Calculated properties

With r²SCAN, we obtain for CaLaAl3O7 (space group Cmm2) (remark: signs depend on the cell's orientation) an optical-phonon contribution to the Pockels tensor element r51 of -0.42 pm/V, an optical-phonon contribution to the Pockels tensor element r42 of 0.28 pm/V, an optical-phonon contribution to the Pockels tensor element r23 of 0.10 pm/V, an optical-phonon contribution to the Pockels tensor element r33 of 0.11 pm/V and an optical-phonon contribution to the Pockels tensor element r13 of 0.01 pm/V. With r²SCAN, we obtain for β-silver gallate (remark: signs depend on the cell's orientation) an optical-phonon contribution to the Pockels tensor element r33 of -3.50 pm/V, an optical-phonon contribution to the Pockels tensor element r23 of -2.06 pm/V, an optical-phonon contribution to the Pockels tensor element r42 of -0.13 pm/V, an optical-phonon contribution to the Pockels tensor element r13 of 0.44 pm/V and an optical-phonon contribution to the Pockels tensor element r51 of 1.36 pm/V. Calculations on Ga4B6O15 (space group R3) with r²SCAN (remark: signs depend on the cell's orientation) yield an optical-phonon contribution to the Pockels tensor element r33 of -0.31 pm/V, an optical-phonon contribution to the Pockels tensor element r13 of 0.19 pm/V, an optical-phonon contribution to the Pockels tensor element r51 of 0.21 pm/V, an optical-phonon contribution to the Pockels tensor element r22 of -0.26 pm/V, an optical-phonon contribution to the Pockels tensor element r11 of -0.02 pm/V and an optical-phonon contribution to the Pockels tensor element r41 of 0.01 pm/V. With r²SCAN, we obtain for trigonal CdZnSeS (space group P3m1) (remark: signs depend on the cell's orientation) an optical-phonon contribution to the Pockels tensor element r33 of 0.75 pm/V, an optical-phonon contribution to the Pockels tensor element r51 of -0.41 pm/V, an optical-phonon contribution to the Pockels tensor element r13 of -0.30 pm/V and an optical-phonon contribution to the Pockels tensor element r22 of -0.21 pm/V. With r²SCAN, we obtain for orthorhombic MgZnO2 (space group Pmc2_1) (remark: signs depend on the cell's orientation) an optical-phonon contribution to the Pockels tensor element r33 of -1.35 pm/V, an optical-phonon contribution to the Pockels tensor element r23 of 0.77 pm/V, an optical-phonon contribution to the Pockels tensor element r13 of 0.56 pm/V, an optical-phonon contribution to the Pockels tensor element r42 of 0.51 pm/V and an optical-phonon contribution to the Pockels tensor element r51 of 0.44 pm/V. With r²SCAN, we obtain for rhombohedral Ti2Ru3Sb2 (space group R3m) (remark: signs depend on the cell's orientation) an optical-phonon contribution to the Pockels tensor element r33 of -0.86 pm/V, an optical-phonon contribution to the Pockels tensor element r51 of 0.63 pm/V, an optical-phonon contribution to the Pockels tensor element r13 of 0.24 pm/V and an optical-phonon contribution to the Pockels tensor element r22 of 0.33 pm/V. With r²SCAN, we obtain for tetragonal silver(I) sulfate (Ag2SO4) (space group I-42m) (remark: signs depend on the cell's orientation) an optical-phonon contribution to the Pockels tensor element r63 of -2.98 pm/V and an optical-phonon contribution to the Pockels tensor element r41 of -0.17 pm/V.